| formula | functional | remark | clamped-ion relative permittivity of the film in the thickness direction |
|---|---|---|---|
| MgO(100) [Fm3̄m]/Pt(100) [Fm3̄m] | r2SCAN+rVV10 | this method missed its lab check | 3.02 |
| LaLuO₃(100) [Pnma]/Pt(100) [Fm3̄m] | r2SCAN+rVV10 | this method missed its lab check | 4.44 |
| ScAlN₂(010) [Pmc2₁]/MoO₂(001) [P4₂/mnm] | r2SCAN+rVV10 | this method missed its lab check | 5.24 |